Computed values

We ran r²SCAN's bands fitted to HSE06's (with spin-orbit coupling) on magnesium cadmium zinc antimonide (MgCd$_{2}$ZnSb$_{4}$) (Pc) (temperature: 600, bands: hse06, carriers: electrons, doping: 19) and found that its SOC-included HSE06 gap of the input bands is 0.53 eV.
We ran r²SCAN+U on ZnNiP2O7 (P21/c) and found that its mean atoms-in-molecules (AIM) charge on Zn is 1.45 e, its mean atoms-in-molecules (AIM) charge on Ni is 1.45 e, its mean atoms-in-molecules (AIM) charge on P is 3.89 e and its mean atoms-in-molecules (AIM) charge on O is -1.53 e.
When tantalum niobium vanadium carbide (Ta$_{2}$Nb$_{3}$VC$_{3}$) (P3m1) is calculated with GGA-PBEsol, the lowest Γ-point phonon frequency excluding acoustic modes (imaginary reported as negative) is 54.40 cm⁻¹, the phonon-limited in-plane resistivity ρ$_{ab}$ at room temperature is 35.24 μΩ·cm, the ρ$_{c}$ (phonon-limited, 300 K) is 39.83 μΩ·cm, the electron-phonon coupling strength λ is 0.296 and the electronic mean free path ℓ at room temperature is 9.711 nm.
When Na2HfTeO6 (P21/c) is calculated with r2SCAN meta-GGA, the self-trapping energy of the electron polaron is 0.72 eV, the electron polaron level below the CBM is 2.12 eV and the self-trapping energy E$_{ST}$ of an electron polaron on a metal or metalloid atom is 0.72 eV.